formula, symmetry, theory, cell volume (hexagonal axes) [Å³], number of atoms in the cell
HgZnSe2, R3m, Stillinger-Weber (force field), 303.3, 12
Co5Cu2, "R-3m, no. 166", PBEsol, 224.0, 21